Compound & Space group & Theory & Remark & Result \\
\hline
half-Heusler BiPdY & F-43m, cubic & r2SCAN & - & conventional cell volume (12 atoms) 298.9 Å³; volume per atom 24.91 Å³ \\
AlScAs2 & Pnma, orthorhombic & MACE-MPA-0 (machine-learned potential) & - & conventional cell volume (Z = 4) 322.5 Å³ \\
AuGaGeTe4 & Aem2 & PET-MAD-S 1.6 (machine-learned potential) & - & conventional cell volume 876.3 Å³; number of atoms in the cell 28 \\
NaCl-type HgTe & - & OFR2 & - & conventional cell volume (Z = 4) 219.2 Å³ \\
ReMn6N2H7 & Fm-3m & r²SCAN+rVV10 & - & conventional cell volume 562.6 Å³; number of atoms in the cell 64 \\
Pd2PtIrGe4 & Pm, monoclinic & HSE06 & - & conventional cell volume 126.6 Å³; number of formula units Z 1 \\
GaKTe2 & I-42d, tetragonal & r²SCAN+D3(BJ) & - & conventional cell volume 560.0 Å³; number of formula units Z 4 \\
fct PtCo & - & MACE-MPA-0 (machine-learned potential) & - & conventional cell volume (2 atoms) 27.05 Å³; volume per atom 13.53 Å³ \\
Mg3Pd2Si & C2/m & r2SCAN & - & conventional cell volume (12 atoms) 211.1 Å³; volume per atom 17.59 Å³ \\
β-Ga2O3 & C2/m & PBE & - & conventional cell volume 219.2 Å³; number of atoms in the cell 20 \\
Pb2FrF5 & I4/mmm, tetragonal & PBEsol & - & conventional cell volume (Z = 2) 317.4 Å³ \\
Au2BaGeSe2S2 & C2, monoclinic & r²SCAN+rVV10 & - & conventional cell volume (Z = 2) 418.2 Å³; volume per atom 26.14 Å³ \\
AgMg2AlSe4 & I-42m & PET-OMAD-S (machine-learned potential) & - & conventional cell volume (Z = 2) 401.6 Å³ \\
Ga2CoV & P4/mmm, tetragonal & PBEsol & - & conventional cell volume (4 atoms) 50.08 Å³ \\
Li2Rb2SSe & P4mm, tetragonal & PBEsol & - & conventional cell volume 145.4 Å³; number of formula units Z 1; volume per atom 24.23 Å³ \\
BaKSF & P4/nmm, tetragonal & r²SCAN+D4 & - & conventional cell volume 202.7 Å³; number of formula units Z 2 \\
BaAg4Ge2 & Cmmm & r2SCAN & - & conventional cell volume 300.9 Å³; number of formula units Z 2; volume per atom 21.49 Å³ \\
Ge6SiO8 & P63mc, hexagonal & PBEsol & - & conventional cell volume (Z = 2) 477.1 Å³ \\
Al2LuScO6 & R3, rhombohedral & PBE & - & conventional cell volume (hexagonal axes) 319.7 Å³; number of atoms in the cell 30 \\
Pd13Te2 & P-1, triclinic & r2SCAN & - & conventional cell volume (15 atoms) 237.8 Å³ \\
HgCl2 & Pnma & PBE & it relaxed far from the starting structure & conventional cell volume 408.5 Å³; number of atoms in the cell 12 \\
Sc2BiSbO8 & Imm2, orthorhombic & r²SCAN+rVV10 & - & conventional cell volume 295.4 Å³; number of formula units Z 2 \\
HgZn2MgSe4 & I-4, tetragonal & r2SCAN & - & conventional cell volume 402.3 Å³; number of formula units Z 2 \\
Mg2SiO4 & C2/m, monoclinic & r2SCAN & - & conventional cell volume 126.9 Å³; number of atoms in the cell 14 \\
Al2InNiZn2Ti3 & Amm2, orthorhombic & optPBE-vdW & - & conventional cell volume 285.8 Å³; number of atoms in the cell 18 \\
Ca8Bi3Sb3 & C2 & r²SCAN+rVV10 & - & conventional cell volume 860.2 Å³; number of atoms in the cell 28 \\
GaMoO4 & P21/c & r²SCAN+U & - & conventional cell volume (Z = 2) 127.6 Å³ \\
ZnOs2Ti & Fm-3m, cubic & r2SCAN & - & conventional cell volume 225.6 Å³; number of atoms in the cell 16 \\
AlAuCl4 & C2/m, monoclinic & PBEsol+D3 & - & conventional cell volume (Z = 2) 249.9 Å³ \\
Be2TeSe & P4/nmm, tetragonal & r²SCAN+rVV10 & - & conventional cell volume 197.8 Å³; number of atoms in the cell 8 \\
Cr2Li3O5 & P-1, triclinic & r²SCAN+U & - & conventional cell volume 170.4 Å³; number of formula units Z 2 \\
AlRh & R-3m, rhombohedral & LAK & - & conventional cell volume (hexagonal axes, Z = 3) 81.51 Å³; volume per atom 13.59 Å³ \\